Computed values

In5PAs4 (R3m)
functional: GFN1-xTB (tight binding)
conventional cell volume (hexagonal axes): 832.8 Å³
number of atoms in the cell: 30

Co2RuLi3O6 (C2/m, #12)
functional: PBE+U
unit-cell volume: 225.8 Å³
number of formula units Z: 2
volume per atom: 9.410 Å³

AlAg (R-3m, #166)
functional: PBEsol
unit cell volume (hexagonal axes): 97.18 Å³
number of atoms in the cell: 6

Ge2Te3S (C2, #5)
functional: PBEsol
unit-cell volume: 355.5 Å³
number of formula units Z: 2